{"formula": "CsS8Ta4", "sg": "R-3m, No. 166", "xc": "r2SCAN+rVV10", "width of the hyperbolic region [eV]": 0.91, "average imaginary part of the interband relative permittivity (800–2500 nm)": 5.1}